3R-CuRhO$_{2}$ by r2SCAN+U → total magnetic moment 0.00 μB per formula unit
Sc$_{4}$O$_{3}$N$_{2}$ (Cmcm) by r²SCAN → magnetic moment 0.00 μB/formula unit
NbCoB2 (Pnma) by GGA-PBEsol → net magnetic moment 0.00 μB/formula unit
Pt$_{2}$RhO$_{6}$ (C2/m) by r2SCAN+rVV10 → total magnetization 0.00 μB per formula unit
AgZnGaTe$_{3}$ (C222$_{1}$) by r2SCAN+rVV10 → net moment 0.00 μB/formula unit
Ag2CuF4 (Cmmm) by r2SCAN+U → total magnetic moment per formula unit 1.00 Bohr magnetons
CsAg$_{2}$GaF$_{6}$ (R3) by r2SCAN+rVV10 → total magnetic moment per formula unit 0.00 Bohr magnetons
Y12Hf15N28 (R3m) by r²SCAN → total magnetic moment 0.00 μB per formula unit
FeRu$_{2}$Ir$_{8}$ (Cm) by HSE (remark: not the ground state) → total spin moment per formula unit 3.46 μB
Cs$_{2}$Au$_{3}$S$_{2}$Cl (R$\bar{3}$m) by GGA-PBE → total spin moment 0.00 μB per formula unit
Mn$_{2}$TiGa (Fm$\bar{3}$m) by r²SCAN → net moment 4.79 μB/formula unit
NiCu$_{2}$GeP$_{4}$ (I4/mmm) by r2SCAN+rVV10 → total spin moment per formula unit 0.00 μB
Al$_{12}$Hf$_{35}$N$_{25}$ (C2/m) by r²SCAN → total magnetic moment per formula unit 0.00 Bohr magnetons
Ti$_{4}$VIn$_{3}$ (P4/mmm) by r²SCAN → magnetic moment 0.23 μB per formula unit
TlFeO₃ (R-3, no. 148) by MN15-L (remark: not the ground state) → total magnetization 3.11 μB per formula unit
Mo$_{2}$Mn$_{2}$CuAl$_{2}$B$_{2}$ (Cmmm) by r²SCAN → total magnetic moment 0.00 μB/formula unit
TiMnAs$_{2}$ (P$\bar{3}$m1) by r²SCAN → magnetic moment 4.21 μB/formula unit
Sc$_{2}$Se (Pnma) by r²SCAN (remark: the magnetic order is undecided) → total magnetic moment 0.26 μB per formula unit
Ta$_{4}$Fe$_{3}$Ru (P4/mmm) by r²SCAN → magnetic moment per formula unit 3.79 μB
Mg$_{11}$NiO$_{12}$ (P4/mmm) by r2SCAN+U → total spin moment per formula unit 0.00 μB
Li$_{2}$NiGe (F$\bar{4}$3m) by r²SCAN → magnetic moment per formula unit 0.00 μB
Ti2TaAlIr4Co8 (Fmm2) by r²SCAN (remark: another spin order may be lower) → net magnetic moment 9.80 μB/formula unit
CsCl-type VRu by GGA-PBE → net moment per formula unit 0.59 μB
ZrV$_{6}$P$_{4}$ (P$\bar{6}$m2) by r²SCAN → magnetic moment 2.28 μB per formula unit